DFT results

With PBEsol, we obtain for NbNi2Si2 (#139) a cell volume V (Z = 2) of 126.6 Å³ and a volume per atom of 12.66 Å³.

Calculations on Ba4Mg3(CO3)6(C2O4) (#2) with PBE0 yield a unit-cell volume of 465.1 Å³, a number of atoms in the cell of 37 and a volume per atom of 12.57 Å³.

Calculations on Cu5In2Sn (#139) with PBEsol yield a conventional cell volume of 245.8 Å³ and a number of atoms in the cell of 16.

Calculations on Er3InO (#221) with r2SCAN yield a cell volume of 107.3 Å³ and a number of formula units Z of 1.